Calculated properties

* tetragonal SnV4O9 [P4/n]: r2SCAN+U compression modulus 54 GPa
* Sr3Rh7B2 [R-3m]: DFT-r2SCAN compression modulus 127 GPa
* Ca3SeF3 [R-3]: DFT-r2SCAN compression modulus 58 GPa
* Sc3PbN [Pm-3m]: r2SCAN+rVV10 compression modulus 114 GPa